Computed values

CoFe5 (C2/m, #12); r2SCAN; C44: 131 GPa; C55: 97.5 GPa; C66: 117 GPa; C15: -29.9 GPa; C25: 0.3 GPa; C35: 40.8 GPa
Be2GeSiP4 (I-4); r2SCAN; K/G: 1.30; longitudinal sound velocity v_L: 8.10 km s⁻¹; S-wave velocity V_S: 4.99 km s⁻¹; Debye-averaged speed of sound: 5.51 km s⁻¹; T_Debye: 637 K; minimum lattice thermal conductivity: 1.5 W/(m·K)
Sr3S2Se (P-3m1, #164); PBEsol; C13: 34.11 GPa; C33: 83.03 GPa; C44: 41.39 GPa; VRH Poisson's ratio: 0.234; v_L (polycrystal): 4.805 km s⁻¹; transverse acoustic velocity v_T in polycrystalline form: 2.833 km s⁻¹
YOF (Pnma), (101) surface, ending in F (out of YF) over Y (out of YF) and O; r2SCAN; Δz of surface F (positive away from the slab center): -0.56 Å